Compound, Space group, Case, Functional, Remark, Result, measured
cubic GaAs, -, sheared by +1.5% between the [110] and [001] axes, GGA-PBEsol, -, lowest optical phonon at the zone centre (negative if imaginary) 265.7 cm⁻¹; mean lattice thermal conductivity at 300 K 35.99 W/(m K); mean lattice thermal conductivity at 300 K with a single isotope of each element 36.73 W/(m K), unstrained GaAs (F-43m): thermal conductivity = 0.46 W/(cm K) (300 K)
K2NaCu3P2, "R3m, No. 160", -, DD-r²SCANH with spin-orbit coupling, -, excess of the least direct gap over the band gap by DD-r2SCANH 0.09 eV, -
Rb2TcOF4, "P4/mmm, No. 123", -, r²SCAN, -, net magnetic moment 0.0 μB/atom, -
Cs2MnCrS4, "C2, No. 5", -, r²SCAN, -, volume 31 Å³/atom, -
Cu2BeTiSe4, "P-42m, No. 111", temperature: 300, "Boltzmann equation in PET-MAD, on a structure that the potential relaxed and DFT didn't", -, "mean lattice thermal conductivity at 300 K by the Boltzmann equation in a learned potential 5.77 W/(m K); lattice thermal conductivity in its best direction at 300 K by the Boltzmann equation in a learned potential 6.81 W/(m K); lattice thermal conductivity in its worst direction at 300 K by the Boltzmann equation in a learned potential 5.24 W/(m K); ratio of the best direction's lattice thermal conductivity to the worst's at 300 K by the Boltzmann equation in a learned potential 1.30; mean lattice thermal conductivity with one isotope of each element at 300 K by the Boltzmann equation in a learned potential 5.91 W/(m K); mean width of the phonons, as a share of their frequency, at 300 K by the Boltzmann equation in a learned potential 1.4 %", -
BiTh2ON, "I-4m2, No. 119", -, r²SCANh, -, net magnetic moment 0.0 μB/atom, -
SrAu, "Pm-3m, No. 221", "wavelength: 633, thickness: 10", GGA-PBEsol, -, yellowness b* 6; chroma C* 16; share of sunlight that a flat surface absorbs 40 %; transmittance of daylight through a film 10 nm thick 61 %; width of the hyperbolic range of photon energy 0.00 eV; contrast of the reflectance between polarisations at 633 nm 0 points, -
Sr2MnRuO6, "P4/mcc, No. 124", -, r²SCAN+U, -, density 5.89 g/cm³; energy above competing phases 23 meV/atom; states at Fermi level 0.09 per eV per atom, -
LiCaC2N, "Cm, No. 8", -, r²SCAN, -, theoretical least direct gap 2.82 eV, -
ullmannite-type BiIrSe, -, -, r²SCAN+D4, -, density 12.62 g/cm³; energy above competing phases -84 meV/atom, "density = 12.82 g/cm³ (pyrite type, 298 K, ordered, X-ray density)"
fcc Ir, "Fm-3m, No. 225", [001] axis strained uniaxially by +3.6%, r²SCAN, -, "resistivity times mean free path, ρλ (in the basal plane) 3.913 10⁻¹⁶ Ω m²; resistivity times mean free path, ρλ (along c) 3.544 10⁻¹⁶ Ω m²; energy relative to the unstrained cell 27.58 meV/atom; uniaxial stress, positive in tension 17.01 GPa", -
Zr2AgCd, "Fm-3m, No. 225", -, GGA-PBE, -, formation energy 0.0 eV/atom, -
Al4AsSb3, Amm2, -, PBE+D3(BJ), -, theoretical band gap 0.5 eV, -
MgO, Fm-3m, at 4.5 GPa, r²SCAN+D4, -, mean electron effective mass 0.38 m_e, -
Li3AlN2, "I-42d, No. 122", -, GGA-PBE, -, shear modulus 93 GPa; Young's modulus 214 GPa, -
V5InC4, "R-3m, No. 166", -, r²SCAN, -, density 6.51 g/cm³; energy above competing phases 81 meV/atom; cohesive energy 6.13 eV/atom; states at Fermi level 0.57 per eV per atom, -
FePt2Co, P4/mmm, -, GGA-PBEsol, -, lowest optical phonon at the zone centre (negative if imaginary) 96.65 cm⁻¹, -
KZnP, P-6m2, on the lattice of KZnAs, SCAN, -, hole mass (harmonic mean over directions) 0.233 m_e, -
Mn2Be3Ga, "R-3m, No. 166", -, LDA, -, largest atomic moment 1.45 μB; magnetisation 0.58 T; size of the spin polarisation at Fermi level 14 %; lead of parallel spins over the best other order 31 meV per magnetic atom, -
Rb2AgSbCl6, "I4/m, No. 87", -, r²SCAN+rVV10, -, mean electron effective mass 0.49 m_e, -
Heusler MgNi2Sn, -, -, r²SCAN, -, density 7.58 g/cm³; cohesive energy 3.80 eV/atom; states at Fermi level 0.48 per eV per atom, -
ScPS, "P4/nmm, No. 129", -, r²SCAN, -, density 3.59 g/cm³; energy above competing phases 45 meV/atom; cohesive energy 5.01 eV/atom; states at Fermi level 0.09 per eV per atom, -
KInTe2, "I4/mcm, No. 140", -, PET-OMAD-S (machine-learned potential), -, bulk modulus 18 GPa, -
Cs4NaHf3H2F19, "P21/m, No. 11", -, r²SCAN, -, density 4.92 g/cm³; energy above competing phases -8 meV/atom; cohesive energy 5.00 eV/atom, -
CaZn2P2, "P-3m1, No. 164", "(11-20) biaxial strain, ε∥ = +1.5%, ε⊥ = 0", GGA-PBEsol, doubtful, static dielectric constant 20, -
CsTlF4, "P4/mmm, No. 123", -, r²SCAN, -, formation energy -2.4 eV/atom, -
MnNiGeSb, P3m1, -, r²SCAN+rVV10, -, formation energy -0.2 eV/atom, -
KSrTa2O6, "P4/mmm, No. 123", -, r²SCAN, -, least plasma energy over polarisations 3.81 eV; share of sunlight that a flat surface absorbs 48 %, -
Fe2B3, P63/mmc, -, r²SCAN, -, volume 8 Å³/atom, -
TaGaAl2, "I4/mmm, No. 139", -, r²SCAN, -, phonon-limited resistivity at 300 K along the best direction in r2SCAN 19.11 μΩ cm; ratio of the highest to the lowest resistivity by direction in r2SCAN 1.39; phonon-limited resistivity at 77 K by Ziman's formula in r2SCAN 2.53 μΩ cm; rise of the phonon-limited resistivity with temperature at 300 K in r2SCAN 0.39 % per K; Drude lifetime of the electrons at 300 K 46.0 fs; plasma energy in r2SCAN 2.25 eV, -
Ti3ZrCrN5, "Cm, No. 8", -, PET-OMat-S (machine-learned potential), -, transverse speed of sound in a polycrystal 4.867 km/s; elastic Debye temperature 745.1 K, -
SrAl2Si2, I4/mmm, -, anisotropic Eliashberg theory in r²SCAN, -, superconducting temperature by anisotropic Eliashberg theory in r2SCAN 0.0 K, SrAl2Si2 (122 type): superconducting temperature = 4.6 K (synthesized at high pressure)